Simulation summary

Crystal, Symmetry, Method, Remark, Result
FeSi4P4, P1, DFT-r2SCAN, signs depend on the cell's orientation, second-harmonic coefficient (d22) -33.6 pm/V; second-harmonic coefficient (d11) -26.0 pm/V; second-harmonic coefficient (d33) -16.1 pm/V; second-harmonic coefficient (d16) -11.3 pm/V; second-harmonic coefficient (d32) -11.2 pm/V; second-harmonic coefficient (d14) -7.79 pm/V
SrWO4, Cmc21, DFT-r2SCAN, signs depend on the cell's orientation, second-harmonic coefficient (d33) 9.55 pm/V; second-harmonic coefficient (d31) 5.07 pm/V; second-harmonic coefficient (d32) 2.52 pm/V
LaY7O12, I212121, DFT-r2SCAN, signs depend on the cell's orientation, second-harmonic coefficient (d14) 0.34 pm/V
La4Ga6O15, Ima2, DFT-r2SCAN, signs depend on the cell's orientation, second-harmonic coefficient (d33) -0.62 pm/V; second-harmonic coefficient (d32) 0.36 pm/V; second-harmonic coefficient (d31) 0.15 pm/V